{"compound": "Sn₃GeSi₈", "space_group": "Cm, #8", "method": "PET-OMat-S (machine-learned potential)", "atomic volume [Å³ per atom]": 25.9}
{"compound": "chalcopyrite BeSiAs₂", "method": "HSE06", "computed smallest direct gap [eV]": 1.66}
{"compound": "Rb2CuCl2Br2", "space_group": "Cmce", "system": "(001) surface, 7.1 Å film", "method": "r2SCAN", "surface electron affinity [eV]": 5.34}
{"compound": "Zn₄TeSe₂S", "space_group": "I4̄2m, #121", "method": "r²SCAN with spin–orbit coupling", "undoped thermopower at 900 K with ∇T along a [μV K⁻¹]": -708, "undoped c-axis Seebeck coefficient at 900 K [μV K⁻¹]": -679}